According to r²SCAN+rVV10, eriochalcite (CuCl2·2H2O) has a minimum oxygen–hydrogen bond distance d_min of 0.98 Å, a minimum copper–oxygen bond distance d_min of 1.92 Å and a minimum hydrogen–chlorine bond distance d_min of 2.15 Å. At the r2SCAN level, tetragonal lithium ytterbium fluoride shows a minimum lithium–fluorine bond distance d_min of 1.89 Å and a minimum ytterbium–fluorine bond distance d_min of 2.21 Å. At the r2SCAN level, TaNiAu (Imm2) shows a minimum tantalum–nickel bond distance d_min of 2.67 Å and a minimum tantalum–gold bond distance d_min of 2.68 Å. According to r²SCAN+rVV10, C8H7ClO2S (P2_1/c) has a minimum hydrogen–oxygen bond distance d_min of 1.01 Å, a minimum carbon–hydrogen bond distance d_min of 1.08 Å, a minimum carbon–oxygen bond distance d_min of 1.23 Å, a C–C nearest-neighbor distance of 1.38 Å, a minimum carbon–chlorine bond distance d_min of 1.74 Å and a minimum carbon–sulfur bond distance d_min of 1.76 Å. According to r2SCAN, ZrFe4Pt (F-43m) has a Fe–Fe nearest-neighbor distance of 2.44 Å, a minimum iron–platinum bond distance d_min of 2.87 Å and a minimum zirconium–iron bond distance d_min of 2.87 Å. At the r2SCAN level, Mn3FeAsP3 (Pm) shows a minimum manganese–phosphorus bond distance d_min of 2.25 Å, a minimum iron–phosphorus bond distance d_min of 2.26 Å and a minimum manganese–arsenic bond distance d_min of 2.40 Å. According to r2SCAN, SrAg5In7 (Imm2) has a minimum silver–indium bond distance d_min of 2.86 Å, an Ag–Ag nearest-neighbor distance of 2.90 Å, an In–In nearest-neighbor distance of 2.99 Å and a minimum strontium–indium bond distance d_min of 3.43 Å. According to r²SCAN+rVV10, Rb5PdPoO2 (P4/mmm) has a minimum palladium–oxygen bond distance d_min of 1.93 Å, a minimum rubidium–oxygen bond distance d_min of 2.80 Å and a minimum rubidium–polonium bond distance d_min of 3.83 Å. According to r²SCAN+rVV10, CsRbPuBr6 (P-31c) has a minimum plutonium–bromine bond distance d_min of 2.76 Å, a minimum rubidium–bromine bond distance d_min of 3.44 Å and a minimum cesium–bromine bond distance d_min of 3.55 Å. According to r2SCAN, Zr3Nb3Ru10B4 (Amm2) has a minimum ruthenium–boron bond distance d_min of 2.21 Å, a minimum niobium–ruthenium bond distance d_min of 2.65 Å, a minimum niobium–boron bond distance d_min of 2.68 Å and a minimum zirconium–boron bond distance d_min of 2.71 Å. According to r2SCAN, Ra2MoO3F4 (Cc) has a minimum molybdenum–oxygen bond distance d_min of 1.73 Å, a minimum molybdenum–fluorine bond distance d_min of 2.07 Å and a minimum radium–fluorine bond distance d_min of 2.67 Å. At the r²SCAN+rVV10 level, Rb4CaCd3Br12 (Im-3m) shows a minimum cadmium–bromine bond distance d_min of 2.70 Å, a minimum calcium–bromine bond distance d_min of 2.80 Å and a minimum rubidium–bromine bond distance d_min of 3.89 Å. According to r²SCAN+rVV10, C13H4O2S5 (P-1) has a minimum carbon–hydrogen bond distance d_min of 1.08 Å, a minimum carbon–oxygen bond distance d_min of 1.22 Å, a C–C nearest-neighbor distance of 1.35 Å and a minimum carbon–sulfur bond distance d_min of 1.64 Å. According to r²SCAN+U+rVV10, MnSn2F6 (C2/c) has a minimum manganese–fluorine bond distance d_min of 2.04 Å and a minimum tin–fluorine bond distance d_min of 2.13 Å. According to r2SCAN, CuIn (Cmcm) has a Cu–Cu nearest-neighbor distance of 2.52 Å and a minimum copper–indium bond distance d_min of 2.72 Å. At the r²SCAN+U level, Al2CrF9 (P-3m1) shows a minimum aluminum–fluorine bond distance d_min of 1.80 Å and a minimum chromium–fluorine bond distance d_min of 1.90 Å. At the r2SCAN level, barium pyroborate (P2_1/c) shows a minimum boron–oxygen bond distance d_min of 1.35 Å and a minimum barium–oxygen bond distance d_min of 2.61 Å. At the r2SCAN level, CuPS3 (P4_2/mnm) shows a minimum phosphorus–sulfur bond distance d_min of 2.02 Å and a minimum copper–sulfur bond distance d_min of 2.28 Å. According to r2SCAN, Cd2PCl2 (P2_1/c) has a P–P nearest-neighbor distance of 2.19 Å, a minimum cadmium–phosphorus bond distance d_min of 2.48 Å and a minimum cadmium–chlorine bond distance d_min of 2.50 Å. At the r²SCAN+rVV10 level, Ca2SnSe3 (Immm) shows a minimum calcium–selenium bond distance d_min of 2.96 Å and a minimum tin–selenium bond distance d_min of 2.97 Å. According to r2SCAN, Dy3Mn3Ga2Si (P-62m) has a minimum manganese–silicon bond distance d_min of 2.63 Å, a minimum manganese–gallium bond distance d_min of 2.80 Å and a minimum dysprosium–silicon bond distance d_min of 2.95 Å. According to r2SCAN, Ag2Au8Zn3 (Cmmm) has a minimum gold–zinc bond distance d_min of 2.56 Å and a minimum silver–gold bond distance d_min of 2.79 Å. At the r²SCAN+U level, ZnFe(O2)F5 (Imma) shows an O–O nearest-neighbor distance of 1.20 Å, a minimum iron–fluorine bond distance d_min of 1.93 Å and a minimum zinc–fluorine bond distance d_min of 1.94 Å. According to r²SCAN+rVV10, In4Sn2Bi5 (C2/m) has a minimum indium–tin bond distance d_min of 2.92 Å and a minimum indium–bismuth bond distance d_min of 3.07 Å.